Within r2SCAN+rVV10 shifted to the HSE06 gap, Ba3Sb4 (Fdd2) is found to have a calculated blueshift of the absorption onset from the bandgap of 0.29 eV, a lowest photon energy with direct absorption coefficient α_dir ≥ 10 μm⁻¹ of 1.41 eV, an absorption coefficient at 589 nm from direct transitions of 35 per μm and an ideal PCE at 0.5 μm absorber thickness (direct transitions only) of 22.0 %.
Within DFT-r2SCAN, Fr3AgF6 (C2/m) is found to have a ΔE_hull of 0.0 meV atom⁻¹, a calculated density of 6.32 g/cm³ and a formation energy per atom including spin-orbit coupling of -2.278 eV per atom.
Sr8AuN2 (C2/m) was studied in r2SCAN+rVV10, where its ΔE_hull equals 131 meV atom⁻¹, its cohesion energy equals 3.05 eV per atom, its calculated density equals 3.25 g/cm³ and its formation energy per atom including spin-orbit coupling equals -0.416 eV per atom.
Within r2SCAN+rVV10, C6H8BaN6O8 (P-1) is found to have an elastic constant C45 of -14.4 GPa, an elastic constant C46 of 2.0 GPa and an elastic constant C56 of -5.3 GPa.